DFT results

At the r²SCAN level, monoclinic Sc4PdPt5 [C2/m] shows a plasma frequency of 3.63 eV, a rms Fermi velocity of 4.11 ×10⁵ m/s, a resistivity times mean free path of 16.7 ×10⁻¹⁶ Ω m², a lowest plasma frequency of 3.01 eV, a highest plasma frequency of 3.91 eV and a resistivity times mean free path along best axis of 14.6 ×10⁻¹⁶ Ω m².
At the r²SCAN level, orthorhombic YCoAl4 [Pmma] shows a plasma frequency of 2.14 eV, a rms Fermi velocity of 3.05 ×10⁵ m/s, a resistivity times mean free path of 39.7 ×10⁻¹⁶ Ω m², a lowest plasma frequency of 2.08 eV, a highest plasma frequency of 2.18 eV and a resistivity times mean free path along best axis of 36.5 ×10⁻¹⁶ Ω m².
At the r²SCAN level, Hf2C [P-3m1] shows a plasma frequency of 3.95 eV, a rms Fermi velocity of 4.19 ×10⁵ m/s, a resistivity times mean free path of 14.1 ×10⁻¹⁶ Ω m², a lowest plasma frequency of 2.81 eV, a highest plasma frequency of 4.40 eV and a resistivity times mean free path along best axis of 11.5 ×10⁻¹⁶ Ω m².
According to r²SCAN, trigonal PaRu3Ga2 [P-3m1] has a plasma frequency of 4.04 eV, a rms Fermi velocity of 5.25 ×10⁵ m/s, a resistivity times mean free path of 16.3 ×10⁻¹⁶ Ω m², a lowest plasma frequency of 3.98 eV, a highest plasma frequency of 4.17 eV and a resistivity times mean free path along best axis of 15.2 ×10⁻¹⁶ Ω m².
At the r²SCAN level, tetragonal HfPt5Al [P4/mmm] shows a plasma frequency of 4.33 eV, a rms Fermi velocity of 6.49 ×10⁵ m/s, a resistivity times mean free path of 19.0 ×10⁻¹⁶ Ω m², a lowest plasma frequency of 3.00 eV, a highest plasma frequency of 4.86 eV and a resistivity times mean free path along best axis of 15.3 ×10⁻¹⁶ Ω m².
At the r²SCAN level, orthorhombic Ca6Pd5Sn [Immm] shows a plasma frequency of 3.38 eV, a rms Fermi velocity of 4.78 ×10⁵ m/s, a resistivity times mean free path of 22.6 ×10⁻¹⁶ Ω m², a lowest plasma frequency of 3.01 eV, a highest plasma frequency of 3.94 eV and a resistivity times mean free path along best axis of 20.3 ×10⁻¹⁶ Ω m².
At the r²SCAN level, monoclinic MgPt2Sn2 [C2/m] shows a plasma frequency of 4.90 eV, a rms Fermi velocity of 8.93 ×10⁵ m/s, a resistivity times mean free path of 18.8 ×10⁻¹⁶ Ω m², a lowest plasma frequency of 3.62 eV, a highest plasma frequency of 6.12 eV and a resistivity times mean free path along best axis of 12.6 ×10⁻¹⁶ Ω m².
At the r²SCAN level, rhombohedral Y4MgZn2Al [R-3m] shows a plasma frequency of 3.48 eV, a rms Fermi velocity of 3.56 ×10⁵ m/s, a resistivity times mean free path of 16.2 ×10⁻¹⁶ Ω m², a lowest plasma frequency of 3.39 eV, a highest plasma frequency of 3.52 eV and a resistivity times mean free path along best axis of 15.7 ×10⁻¹⁶ Ω m².
According to r²SCAN, Ba8PdAg2Au [P2/m] has a plasma frequency of 1.99 eV, a rms Fermi velocity of 2.91 ×10⁵ m/s, a resistivity times mean free path of 39.7 ×10⁻¹⁶ Ω m², a lowest plasma frequency of 1.64 eV, a highest plasma frequency of 2.26 eV and a resistivity times mean free path along best axis of 30.8 ×10⁻¹⁶ Ω m².
At the r²SCAN level, HfNi5P [P4/mmm] shows a plasma frequency of 2.63 eV, a rms Fermi velocity of 2.43 ×10⁵ m/s, a resistivity times mean free path of 21.0 ×10⁻¹⁶ Ω m², a lowest plasma frequency of 2.49 eV, a highest plasma frequency of 2.69 eV and a resistivity times mean free path along best axis of 18.6 ×10⁻¹⁶ Ω m².
At the r²SCAN level, cubic Y3InB [Pm-3m] shows a plasma frequency of 2.91 eV, a rms Fermi velocity of 2.94 ×10⁵ m/s and a resistivity times mean free path of 18.5 ×10⁻¹⁶ Ω m².
At the r²SCAN level, monoclinic Sc6TeSe3 [P2_1/m] shows a plasma frequency of 1.67 eV, a rms Fermi velocity of 2.28 ×10⁵ m/s, a resistivity times mean free path of 42.8 ×10⁻¹⁶ Ω m², a lowest plasma frequency of 1.57 eV, a highest plasma frequency of 1.86 eV and a resistivity times mean free path along best axis of 37.1 ×10⁻¹⁶ Ω m².
According to r²SCAN, tetragonal Y2CoGaC [P4/mmm] has a plasma frequency of 2.81 eV, a rms Fermi velocity of 3.24 ×10⁵ m/s, a resistivity times mean free path of 22.3 ×10⁻¹⁶ Ω m², a lowest plasma frequency of 2.52 eV, a highest plasma frequency of 2.95 eV and a resistivity times mean free path along best axis of 20.1 ×10⁻¹⁶ Ω m².
According to r²SCAN, orthorhombic Ba4Ir3O10 [Cmce] has a plasma frequency of 0.38 eV, a rms Fermi velocity of 1.48 ×10⁵ m/s, a resistivity times mean free path of 570 ×10⁻¹⁶ Ω m², a lowest plasma frequency of 0.05 eV, a highest plasma frequency of 0.60 eV and a resistivity times mean free path along best axis of 244 ×10⁻¹⁶ Ω m².
According to r²SCAN, rhombohedral SrPdAgIn [R3m] has a plasma frequency of 5.82 eV, a rms Fermi velocity of 8.48 ×10⁵ m/s, a resistivity times mean free path of 13.0 ×10⁻¹⁶ Ω m², a lowest plasma frequency of 3.58 eV, a highest plasma frequency of 6.67 eV and a resistivity times mean free path along best axis of 10.3 ×10⁻¹⁶ Ω m².
According to r²SCAN, orthorhombic BaCu4Si2 [Cmmm] has a plasma frequency of 5.27 eV, a rms Fermi velocity of 6.99 ×10⁵ m/s, a resistivity times mean free path of 13.0 ×10⁻¹⁶ Ω m², a lowest plasma frequency of 4.77 eV, a highest plasma frequency of 5.74 eV and a resistivity times mean free path along best axis of 10.8 ×10⁻¹⁶ Ω m².
According to r²SCAN, orthorhombic Hf3Pt4Si4 [Immm] has a plasma frequency of 1.65 eV, a rms Fermi velocity of 3.23 ×10⁵ m/s, a resistivity times mean free path of 68.5 ×10⁻¹⁶ Ω m², a lowest plasma frequency of 1.40 eV, a highest plasma frequency of 1.87 eV and a resistivity times mean free path along best axis of 60.3 ×10⁻¹⁶ Ω m².
According to r²SCAN, monoclinic Sc8CuAg2 [C2/m] has a plasma frequency of 0.95 eV, a rms Fermi velocity of 1.05 ×10⁵ m/s, a resistivity times mean free path of 64.0 ×10⁻¹⁶ Ω m², a lowest plasma frequency of 0.89 eV, a highest plasma frequency of 0.99 eV and a resistivity times mean free path along best axis of 59.6 ×10⁻¹⁶ Ω m².
At the r²SCAN level, tetragonal Sc2Rh5CuSi2 [P4/mbm] shows a plasma frequency of 3.07 eV, a rms Fermi velocity of 3.77 ×10⁵ m/s, a resistivity times mean free path of 21.7 ×10⁻¹⁶ Ω m², a lowest plasma frequency of 2.38 eV, a highest plasma frequency of 4.12 eV and a resistivity times mean free path along best axis of 12.4 ×10⁻¹⁶ Ω m².
According to r²SCAN, tetragonal MnPt5Zn2 [I4/mmm] has a plasma frequency of 3.98 eV, a rms Fermi velocity of 3.78 ×10⁵ m/s, a resistivity times mean free path of 14.3 ×10⁻¹⁶ Ω m², a lowest plasma frequency of 3.25 eV, a highest plasma frequency of 4.30 eV and a resistivity times mean free path along best axis of 12.0 ×10⁻¹⁶ Ω m².
At the r²SCAN level, cubic K2PtPaO6 [Fm-3m] shows a plasma frequency of 2.44 eV, a rms Fermi velocity of 2.65 ×10⁵ m/s and a resistivity times mean free path of 22.0 ×10⁻¹⁶ Ω m².
According to r²SCAN, cubic DyRh3C [Pm-3m] has a plasma frequency of 2.08 eV, a rms Fermi velocity of 4.97 ×10⁵ m/s and a resistivity times mean free path of 66.7 ×10⁻¹⁶ Ω m².
According to r²SCAN, Ca2MgNiGa6 [P-3m1] has a plasma frequency of 4.64 eV, a rms Fermi velocity of 6.68 ×10⁵ m/s, a resistivity times mean free path of 15.9 ×10⁻¹⁶ Ω m², a lowest plasma frequency of 3.94 eV, a highest plasma frequency of 4.96 eV and a resistivity times mean free path along best axis of 14.5 ×10⁻¹⁶ Ω m².
According to r²SCAN, D023-vanadium trialuminide has a plasma frequency of 3.28 eV, a rms Fermi velocity of 3.45 ×10⁵ m/s, a resistivity times mean free path of 16.8 ×10⁻¹⁶ Ω m², a lowest plasma frequency of 2.45 eV, a highest plasma frequency of 3.62 eV and a resistivity times mean free path along best axis of 14.1 ×10⁻¹⁶ Ω m².
According to r²SCAN, NbVCrRu [P4mm] has a plasma frequency of 4.14 eV, a rms Fermi velocity of 4.05 ×10⁵ m/s, a resistivity times mean free path of 13.7 ×10⁻¹⁶ Ω m², a lowest plasma frequency of 3.62 eV, a highest plasma frequency of 4.37 eV and a resistivity times mean free path along best axis of 12.8 ×10⁻¹⁶ Ω m².
According to r²SCAN, monoclinic La6Ru3Bi [P2_1/m] has a plasma frequency of 1.64 eV, a rms Fermi velocity of 2.39 ×10⁵ m/s, a resistivity times mean free path of 47.5 ×10⁻¹⁶ Ω m², a lowest plasma frequency of 1.39 eV, a highest plasma frequency of 1.78 eV and a resistivity times mean free path along best axis of 41.8 ×10⁻¹⁶ Ω m².
At the r²SCAN level, tetragonal LaMgRh2 [P4/mmm] shows a plasma frequency of 4.69 eV, a rms Fermi velocity of 7.08 ×10⁵ m/s, a resistivity times mean free path of 16.4 ×10⁻¹⁶ Ω m², a lowest plasma frequency of 3.35 eV, a highest plasma frequency of 5.23 eV and a resistivity times mean free path along best axis of 13.3 ×10⁻¹⁶ Ω m².
According to r²SCAN, tetragonal MgNiBN [P4/nmm] has a plasma frequency of 2.33 eV, a rms Fermi velocity of 3.98 ×10⁵ m/s, a resistivity times mean free path of 41.7 ×10⁻¹⁶ Ω m², a lowest plasma frequency of 0.66 eV, a highest plasma frequency of 2.81 eV and a resistivity times mean free path along best axis of 29.0 ×10⁻¹⁶ Ω m².
According to r²SCAN, orthorhombic LaRu2RhB2 [Cmmm] has a plasma frequency of 4.28 eV, a rms Fermi velocity of 4.46 ×10⁵ m/s, a resistivity times mean free path of 13.1 ×10⁻¹⁶ Ω m², a lowest plasma frequency of 3.63 eV, a highest plasma frequency of 5.24 eV and a resistivity times mean free path along best axis of 9.15 ×10⁻¹⁶ Ω m².
At the r2SCAN+rVV10 level, orthorhombic AuSn2Sb2 [Pbam] shows a plasma frequency of 5.98 eV, a rms Fermi velocity of 8.92 ×10⁵ m/s, a resistivity times mean free path of 13.3 ×10⁻¹⁶ Ω m², a lowest plasma frequency of 5.00 eV, a highest plasma frequency of 7.18 eV and a resistivity times mean free path along best axis of 9.36 ×10⁻¹⁶ Ω m².
According to r²SCAN, tetragonal La2MnRh4Ge3 [P-4m2] has a plasma frequency of 2.20 eV, a rms Fermi velocity of 2.42 ×10⁵ m/s, a resistivity times mean free path of 28.7 ×10⁻¹⁶ Ω m², a lowest plasma frequency of 1.70 eV, a highest plasma frequency of 2.41 eV and a resistivity times mean free path along best axis of 25.3 ×10⁻¹⁶ Ω m².
According to r²SCAN, tetragonal Zr4NiBi2 [I4/mcm] has a plasma frequency of 1.94 eV, a rms Fermi velocity of 2.02 ×10⁵ m/s, a resistivity times mean free path of 30.5 ×10⁻¹⁶ Ω m², a lowest plasma frequency of 1.90 eV, a highest plasma frequency of 2.04 eV and a resistivity times mean free path along best axis of 23.6 ×10⁻¹⁶ Ω m².